* FrK2Cu3As2 (R-3m, #166): r2SCAN+rVV10 energy separation ΔE to the next valence band 0.00 eV
* ordered Cs0.5Rb0.5InCl4 (I-4, #82): r2SCAN+rVV10 energy separation ΔE to the next valence band 0.00 eV
* Rb2LiInAs2 (Ibam): r2SCAN+rVV10 energy separation ΔE to the next valence band 0.11 eV
* BiB2O4(OH) (P31, #144): r2SCAN energy separation ΔE to the next valence band 0.39 eV
* Sr4Zr3O10 (I4/mmm, #139): r2SCAN energy separation ΔE to the next valence band 0.00 eV
* K3Tl3SnO8 (R-3m, #166): r2SCAN energy separation ΔE to the next valence band 0.03 eV
* ordered Cs0.5Rb1.5CuP (Pm, #6): r2SCAN+rVV10 energy separation ΔE to the next valence band 0.52 eV
* BaMg2O3 (Immm, #71): r2SCAN energy separation ΔE to the next valence band 0.41 eV
* TlBeScS3 (Cmcm, #63): r2SCAN energy separation ΔE to the next valence band 0.43 eV
* BiCdO2At (P21/m, #11): r2SCAN+rVV10 energy separation ΔE to the next valence band 0.13 eV
* NaTbP4O12 (P21/c): r2SCAN energy separation ΔE to the next valence band 0.00 eV
* YAs3O9 (Cc): r2SCAN energy separation ΔE to the next valence band 0.00 eV
* MoO3 (Pc): r2SCAN energy separation ΔE to the next valence band 0.00 eV
* FrNbF6 (P42/mcm): r2SCAN energy separation ΔE to the next valence band 0.00 eV
* SrYO(BO3) (Pnma, #62): r2SCAN energy separation ΔE to the next valence band 0.00 eV
* SrGe7N10 (Pc, #7): r2SCAN energy separation ΔE to the next valence band 0.00 eV
* La2Si2O7 (P1, #1): r2SCAN energy separation ΔE to the next valence band 0.06 eV
* C4H9N (P21/c, #14): r2SCAN+rVV10 energy separation ΔE to the next valence band 0.00 eV
* SrZnPF (P4/nmm): r2SCAN energy separation ΔE to the next valence band 0.00 eV
* Pb2LuAl3O8 (Pn-3m, #224): r2SCAN energy separation ΔE to the next valence band 0.00 eV
* Ba2O(OH)2 (C2/m): r2SCAN energy separation ΔE to the next valence band 0.22 eV
* Ba3BiP (P21/c, #14): r2SCAN+rVV10 energy separation ΔE to the next valence band 0.00 eV
* KSnAs (P63mc, #186): r2SCAN+rVV10 energy separation ΔE to the next valence band 0.68 eV
* CaCd2TeO6 (P21/c, #14): r2SCAN energy separation ΔE to the next valence band 0.00 eV